GGA-PBEsol gives Fe2PtNi5 (Cmmm) (remark: another spin order may be lower) a magnetic moment of 9.34 μB/formula unit. r²SCAN predicts that the Ce-Sn compound Ce5Sn3 (I4/mcm, tetragonal) has a magnetic moment of 8.76 μB per formula unit. r²SCAN predicts that NaTbSiO4 (Pnma) (remark: 4f moments left out) has a total magnetic moment of 0.00 μB/formula unit. r2SCAN+rVV10 predicts that RaBa2Br6 (Immm) has a net moment of 0.00 μB/formula unit.